First-principles data

Compound, Space group, Functional, Result
ScZr2Al2, P4/mbm, r2SCAN, mean spins with what they induce (Sc) 0.27 μB; mean spins with what they induce (Zr) 0.10 μB
CoO₆RhTe, P-31c, r2SCAN, mean spins with what they induce (Co) 3.99 μB
VCrB₄ (vanadium chromium boride), Immm, r2SCAN, mean spins with what they induce (V) 0.64 μB; mean spins with what they induce (Cr) 1.93 μB
intermetallic Sc₃ZrCo, C2/m, r2SCAN, mean spins with what they induce (Zr) 0.14 μB; mean spins with what they induce (Co) 0.08 μB
OsSe2Br12, C2/m, r2SCAN+rVV10, mean spins with what they induce (Os) 2 μB
Cu₃FeS₄ (copper iron sulfide), I-42m, r2SCAN, mean spins with what they induce (Fe) 3.04 μB
BNiO₃, R-3c, r2SCAN, mean spins with what they induce (Ni) 1 μB
EuMn₂P₂ (europium manganese phosphide), P-3m1, r2SCAN+U, mean spins with what they induce (Eu) 6.99 μB; mean spins with what they induce (Mn) 4.4 μB
CrWO₄ (chromium tungsten oxide), Cmmm, r2SCAN+U, mean spins with what they induce (Cr) 3 μB; mean spins with what they induce (W) 1 μB
Ca₂NiCoN₂ (calcium nickel cobalt nitride), Pmmm, r2SCAN, mean spins with what they induce (Ni) 0.61 μB; mean spins with what they induce (Co) 1.38 μB
AgBa₂O₈P₂, C2/m, r2SCAN, mean spins with what they induce (Ag) 1 μB
CoNb₄S₈ (cobalt niobium sulfide), P6₃/mmc, r2SCAN, mean spins with what they induce (Co) 2.17 μB
Li4MnNb2WO12, P1, r2SCAN+U, mean spins with what they induce (Mn) 3 μB
Tl₂MgRh₃F₁₂ (thallium magnesium rhodium fluoride), R-3m, r2SCAN, mean spins with what they induce (Rh) 0.33 μB
IrV₂S₄ (iridium vanadium sulfide), C2/m, r2SCAN, mean spins with what they induce (V) 2.09 μB